According to r2SCAN meta-GGA, orthorhombic barium nickel oxide (Ba10Ni5O17) (Immm, No. 71) has an occupied O p-band center of -2.23 eV.